First-principles data

Crystal, Symmetry, Method, Remark, Result
trigonal Mg2Ga2S2Se3, P-3m1, r²SCAN+rVV10, -, cell volume (9 atoms) 197.9 Å³
CuAu-ordered Ga2SbAs, -, DFT (PBE), -, unit cell volume 107.3 Å³; number of formula units Z 1
KNa4CuO2Se, P4/mmm, DFT (PBEsol), -, unit cell volume 185.3 Å³; number of formula units Z 1
Pd2CuZn6, P6/mmm, r2SCAN meta-GGA, -, volume of the conventional unit cell (9 atoms) 123.4 Å³
rocksalt lithium chloride, Fm-3m, r2SCAN meta-GGA, doubtful, unit cell volume (Z = 4) 131.2 Å³; volume per atom 16.40 Å³
monoclinic Sc5SiTe5, C2/m, r²SCAN+rVV10, -, cell volume V 575.3 Å³; number of atoms in the cell 22; volume per atom 26.15 Å³
rock-salt NaCl, Fm-3m, DFT (PBEsol), -, conventional cell volume (Z = 4) 176.0 Å³
monoclinic Na3AgGeNb2TeO12, C2, r2SCAN meta-GGA, -, unit-cell volume 535.2 Å³; number of formula units Z 2
rhombohedral Mg3VRh4, R-3m, SevenNet-0 (machine-learned potential), -, "unit cell volume (hexagonal axes, 24 atoms) 355.7 Å³; volume per atom 14.82 Å³"
rhombohedral Au3NbS3Se, R3m, DFT-LDA, -, "volume of the conventional unit cell (hexagonal axes, Z = 3) 594.3 Å³"
tetragonal Ba3GaO5, I4/mcm, DFT (PBEsol), -, unit cell volume 599.7 Å³; number of formula units Z 4; volume per atom 16.66 Å³
tetragonal Rh3Sb, I4/mmm, r²SCAN+rVV10, -, conventional cell volume (Z = 2) 119.9 Å³